Computed values

We ran HSE06 hybrid DFT on CaTe3O8 (space group C2/c) and found that its unit cell volume is 654.7 Å³ and its number of formula units Z is 4. When Na4SiCN4 (space group C2/m, No. 12) is calculated with r2SCAN meta-GGA, the unit cell volume is 285.9 Å³, the number of atoms in the cell is 20 and the volume per atom is 14.30 Å³. When Hf5Si3N (space group P63/mcm, No. 193) is calculated with DFT (PBEsol), the unit cell volume is 286.0 Å³ and the number of atoms in the cell is 18. When KNaMo2O7 (space group P21, No. 4) is calculated with r2SCAN+rVV10, the unit cell volume (22 atoms) is 301.8 Å³.